the study of doping limits (r2SCAN+rVV10, against HSE06's band edges) predicts that AlSb has an EF − EV at the p-type doping limit of -0.57 eV and an n-type Fermi-level pinning position below the conduction band edge of -0.01 eV.